Q: What does DFT-PBEsol give for ordered AlAs0.5P0.5 [R3m]?
A: The cell volume (hexagonal axes, 12 atoms) is 259.2 Å³.

Task: estimate the DFT-r2SCAN result for Ga2ZrMg [P4/mmm].
Answer: cell volume (4 atoms) 71.32 Å³

Q: What does DFT-PBEsol give for α-manganese monosulfide [Fm-3m] (remark: not the ground state)?
A: The cell volume is 120.4 Å³ and the number of atoms in the cell is 8.

Q: What does DFT-r2SCAN give for Be2GeSiBi4 [I-4]?
A: The cell volume is 442.4 Å³ and the number of formula units Z is 2.

Task: estimate the DFT-r2SCAN result for CrZn35O36 [P3m1].
Answer: cell volume (Z = 1) 853.2 Å³

Task: estimate the r2SCAN+U result for Cu2NiO3 [C2].
Answer: cell volume (72 atoms) 698.4 Å³ and volume per atom 9.700 Å³

Task: estimate the DFT-r2SCAN result for BiO2 [P42/mnm].
Answer: cell volume 92.04 Å³, number of atoms in the cell 6 and volume per atom 15.34 Å³

Q: What does DFT-r2SCAN give for magnesium sulphate (MgSO4) [Pmn2_1]?
A: The cell volume (Z = 2) is 128.4 Å³ and the volume per atom is 10.70 Å³.

Q: What does SCAN give for cubic SbRb3?
A: The cell volume is 682.9 Å³, the number of formula units Z is 4 and the volume per atom is 42.68 Å³.

Q: What does MACE-MPA-0 (machine-learned potential) give for MnGa2 [P4/mmm]?
A: The cell volume is 49.64 Å³ and the number of atoms in the cell is 3.

Q: What does DFT-PBE give for Al [Fm-3m]?
A: The cell volume is 66.04 Å³ and the number of atoms in the cell is 4.

Task: estimate the DFT-r2SCAN result for Pb2Rh3K [P6/mmm].
Answer: cell volume (6 atoms) 133.5 Å³

Q: What does r2SCAN+U give for CrMn15O32 [C2/m]?
A: The cell volume is 1054 Å³ and the number of atoms in the cell is 96.

Q: What does DFT-r2SCAN give for Rh6Ge2B [P-62m]?
A: The cell volume is 117.1 Å³ and the number of atoms in the cell is 9.

Task: estimate the r2SCAN+D3(BJ) result for C16H15 [P-1].
Answer: cell volume 535.7 Å³, number of atoms in the cell 62 and volume per atom 8.640 Å³

Q: What does DFT-HSE06 give for InAu2Hf2 [P4_2/mnm]?
A: The cell volume (Z = 4) is 399.5 Å³.